DFT results

Q: What does DFT-r2SCAN give for Ca2Pt3AlGe4 (P-4m2, No. 115)?
A: The bare plasma frequency ω_pl is 5.01 eV, the root mean square (RMS) electron velocity on the Fermi surface is 6.80 ×10⁵ m/s, the product of electrical resistivity ρ and carrier mean free path λ is 14.1 ×10⁻¹⁶ Ω m², the smallest intraband plasma frequency is 3.85 eV, the largest principal plasma frequency is 5.51 eV and the ρ_0λ along the best axis is 12.0 ×10⁻¹⁶ Ω m².

Q: What does DFT-r2SCAN give for Y2Al3Sn4 (Cmce, No. 64)?
A: The bare plasma frequency ω_pl is 3.72 eV, the root mean square (RMS) electron velocity on the Fermi surface is 6.54 ×10⁵ m/s, the product of electrical resistivity ρ and carrier mean free path λ is 25.5 ×10⁻¹⁶ Ω m², the smallest intraband plasma frequency is 1.58 eV, the largest principal plasma frequency is 4.75 eV and the ρ_0λ along the best axis is 17.7 ×10⁻¹⁶ Ω m².

Task: estimate the DFT-r2SCAN result for ScHf3Zn8 (P3m1, No. 156).
Answer: bare plasma frequency ω_pl 2.95 eV, root mean square (RMS) electron velocity on the Fermi surface 2.94 ×10⁵ m/s, product of electrical resistivity ρ and carrier mean free path λ 19.0 ×10⁻¹⁶ Ω m², smallest intraband plasma frequency 2.71 eV, largest principal plasma frequency 3.06 eV and ρ_0λ along the best axis 18.6 ×10⁻¹⁶ Ω m²

Task: estimate the DFT-r2SCAN result for Y5PdSe4 (C2/m, No. 12).
Answer: bare plasma frequency ω_pl 2.48 eV, root mean square (RMS) electron velocity on the Fermi surface 3.30 ×10⁵ m/s, product of electrical resistivity ρ and carrier mean free path λ 30.1 ×10⁻¹⁶ Ω m², smallest intraband plasma frequency 1.74 eV, largest principal plasma frequency 2.82 eV and ρ_0λ along the best axis 23.9 ×10⁻¹⁶ Ω m²

Q: What does DFT-r2SCAN give for MgNi5Ga2 (I4/mmm, No. 139)?
A: The bare plasma frequency ω_pl is 4.96 eV, the root mean square (RMS) electron velocity on the Fermi surface is 4.62 ×10⁵ m/s, the product of electrical resistivity ρ and carrier mean free path λ is 9.52 ×10⁻¹⁶ Ω m², the smallest intraband plasma frequency is 4.07 eV, the largest principal plasma frequency is 5.35 eV and the ρ_0λ along the best axis is 7.99 ×10⁻¹⁶ Ω m².

Task: estimate the DFT-r2SCAN result for SrGa3(BO3)4 (R32, No. 155).
Answer: bare plasma frequency ω_pl 0.39 eV, root mean square (RMS) electron velocity on the Fermi surface 0.72 ×10⁵ m/s, product of electrical resistivity ρ and carrier mean free path λ 263 ×10⁻¹⁶ Ω m², smallest intraband plasma frequency 0.24 eV, largest principal plasma frequency 0.45 eV and ρ_0λ along the best axis 204 ×10⁻¹⁶ Ω m²

Q: What does DFT-r2SCAN give for HfFeCo (Imma, No. 74)?
A: The bare plasma frequency ω_pl is 3.68 eV, the root mean square (RMS) electron velocity on the Fermi surface is 3.45 ×10⁵ m/s, the product of electrical resistivity ρ and carrier mean free path λ is 13.7 ×10⁻¹⁶ Ω m², the smallest intraband plasma frequency is 3.51 eV, the largest principal plasma frequency is 3.79 eV and the ρ_0λ along the best axis is 13.0 ×10⁻¹⁶ Ω m².

Q: What does DFT-r2SCAN give for Zr3O2 (R-3c, No. 167)?
A: The bare plasma frequency ω_pl is 1.63 eV, the root mean square (RMS) electron velocity on the Fermi surface is 3.04 ×10⁵ m/s, the product of electrical resistivity ρ and carrier mean free path λ is 60.2 ×10⁻¹⁶ Ω m², the smallest intraband plasma frequency is 1.46 eV, the largest principal plasma frequency is 1.92 eV and the ρ_0λ along the best axis is 42.5 ×10⁻¹⁶ Ω m².